Calculated properties

crystal & functional & remark & result \\
\hline
PtCoO2(0001) deposited on lanthanum copper oxysulfide (001) & r2SCAN+rVV10 & this method failed a lab check: work of separation & work of interfacial separation 2.64 J/m2 \\
bismuth oxide (10-1) deposited on strontium titanate (100) & r2SCAN+rVV10 & - & work of interfacial separation 1.11 J/m2; minimum interfacial distance 1.86 Å; interfacial dipole energy -1.07 eV \\
Cu3Au(111) on WO2(100) (tugarinovite structure) & r2SCAN+rVV10 & - & work of separation (WoS) 1.38 J/m2; adhesion work (no more than twice the surface energy of the metal) 1.38 J/m2; contact angle 99 degrees; vertical distance across the interface 1.95 Å \\
magnesium oxide (100) deposited on calcium hydride bromide (001) & r2SCAN+rVV10 & - & work of interfacial separation 0.253 J/m2; minimum interfacial distance 3.21 Å; interfacial dipole energy -0.160 eV \\
BaMg2Bi2(0001) deposited on rhombohedral indium monoselenide (0001) & r2SCAN+rVV10 & - & work of interfacial separation 0.36 J/m2; minimum interfacial distance 2.98 Å \\
P-6m2 WN(10-12) on Fm-3m Ac(100) & r2SCAN+rVV10 & - & work of interfacial separation 2.60 J/m2; minimum interfacial distance 2.77 Å; work function of WN minus that of Ac 1.76 eV \\
bilayer of Mg3Si4O10(OH)2 & r2SCAN+rVV10 & - & interlayer separation energy 0.248 J/m2; interlayer shear stiffness 21.9 GPa/nm; gap between the layers' outermost nuclei 2.67 Å \\
Ti5Si4(100) deposited on platinum ditelluride (0001) & r2SCAN+rVV10 & - & work of interfacial separation 1.74 J/m2; minimum interfacial distance 2.54 Å; work function of Ti5Si4 minus that of PtTe2 -0.565 eV \\